Ca3OsO6 [P2_1/c] was studied in r2SCAN meta-GGA, where its ratio of bulk modulus to shear modulus equals 2.13, its P-wave velocity VP equals 6.34 km/s, its transverse acoustic velocity equals 3.41 km/s, its average elastic wave velocity vm equals 3.81 km/s, its Debye temperature θD equals 485 K and its theoretical minimum κL equals 1.3 W/mK.

Within r2SCAN+rVV10, Y4AsTe2S [P2/m] is found to have a dip position in the reflection spectrum of 410 nm and a R at the reflectance dip of 23 %.

Zr2AgCu [P4mm] was studied in rVV10 (remark: doubtful: it includes the strain energy of another functional's geometry), where its formation energy equals -0.12 eV per atom.

Within r2SCAN+rVV10, Cd2Br3Cl [Pm] is found to have a Cl-site Vzz of -3.83 ×10²¹ V/m², a Cl quadrupolar asymmetry parameter ηQ of 0.20, a magnitude of e²qQ/h at the Cl site of 7.57 MHz and a highest Cl NQR frequency of 3.81 MHz.

Ba2NF [R-3m] (+2.4% biaxial strain parallel to (0001), zero out-of-plane strain) was studied in DFT (PBEsol), where its wavenumber of the lowest-lying optical phonon at the Brillouin zone centre (negative if imaginary) equals -53.65 cm-1.

Within r2SCAN meta-GGA, SrSiF [R-3m] is found to have a formation energy of -2.30 eV per atom.

Within r2SCAN with spin–orbit coupling, p-type conduction in Ba2GeS4 [P2_1/m] is found to have a Seebeck coefficient S at T = 900 K and doping concentration 1e+18 cm⁻³ of 696 μV/K, a Seebeck coefficient S at T = 900 K and doping concentration 1e+19 cm⁻³ of 498 μV/K, a Seebeck coefficient S at T = 900 K and doping concentration 1e+20 cm⁻³ of 301 μV/K and a Seebeck coefficient S at T = 900 K and doping concentration 1e+21 cm⁻³ of 119 μV/K.

CaAl2Te4 [P4/nbm] was studied in r2SCAN+rVV10, where its nearest-neighbour bond length d(Al–Te) equals 2.62 Å and its nearest-neighbour bond length d(Ca–Te) equals 3.41 Å.